Computed values

Formula & Symmetry & Case & Functional & Result & measured \\
\hline
β-brass (ZnCu) & Pm-3m & - & PW91 & theoretical energy band gap 0.00 eV & band gap 0 eV (metallic, no gap) \\
LaCu₂B₂C & I4/mmm & - & r2SCAN & magnetic moment per atom 0.00 μB/atom & - \\
hexagonal close-packed Re & - & +2.4% biaxial strain in the (0001) plane, other dimensions held & r2SCAN & DOS within ~0.2 eV of EF 0.850 states/eV per atom; E(ε) − E(0) 45.55 meV per atom; mean in-plane stress σ∥ (positive = tensile) 19.25 GPa & - \\
V₂Be₃Si & Cmcm & - & PET-OMAD & isochore slope dP/dT at 300 K computed with a machine-learned force field 4.44 MPa/K & - \\
r-BN & R3m & sheet, 1 layer & r2SCAN+rVV10 & cleaving energy 0.36 J m⁻² & - \\
ZrPtP2F2 & Pm & sheet, 2 layers & PBE+D3(BJ) & cleaving energy 0.35 J m⁻² & - \\
CsKBa₂Bi₂ & P-3m1 & - & a learned potential, quasi-harmonic to first order, on a structure that the potential relaxed and DFT didn't & direction-averaged linear CTE at 300 K (MLIP) 15.9 10⁻⁶/K; average Grüneisen parameter at 300 K from a machine-learning potential 1.01; constant-volume temperature derivative of pressure at 300 K from a machine-learned force field 1.02 MPa/K; axial thermal expansivity along a at T = 300 K using a machine-learned force field 7.9 10⁻⁶/K; MLIP-predicted axial thermal expansion coefficient αb at 300 K 7.9 10⁻⁶/K; αc (300 K, MLIP) 31.8 10⁻⁶/K & - \\
AgBiOCl2 & Cmcm & sheet, 2 layers & rev-vdW-DF2 & cleaving energy 0.83 J m⁻² & - \\
RbFe₂Cl₂F₅ & I4/mmm & - & r2SCAN & ρ_calc 3.38 g/cm3; energy relative to the most stable decomposition products 77 meV per atom; cohesive energy 4.00 eV per atom & - \\
Ba₅Nb₂O₁₀ & C2 & - & r2SCANh & magnetic moment per atom 0.00 μB/atom & - \\
NaPbF₃ & P6₃ & - & r2SCAN & energy relative to the most stable decomposition products 63 meV per atom & - \\
InAl₆ & - & (100)-oriented slab, about 14 Å thick ({221} on the underlying cubic axes) & PBEsol & theoretical energy band gap 0.00 eV & - \\
RbIr₂P₂ & I4/mmm & (001) face & r2SCAN+rVV10 & electron work function 1.65 eV & - \\
LiMnAs & P4/nmm & - & r2SCAN & ρ_calc 4.74 g/cm3; cohesive energy 3.15 eV per atom; electronic density of states at the Fermi level N(EF) 0.113 per eV per atom & density 4.02 g/cm³ (LiMnP type, measured density) \\
O′3-type Na₃Co₂SbO₆ & - & - & r2SCAN+U & theoretical energy band gap 2.25 eV & - \\
Ba₃W₂O₉ & R-3c & - & r2SCAN & electronic contribution to the dielectric constant 3.91; lowest optical phonon frequency ω_opt(Γ) 57 1/cm; maximum phonon frequency ω_max at Γ (with NAC) 866 1/cm; mean infrared-active phonon frequency 100 1/cm & - \\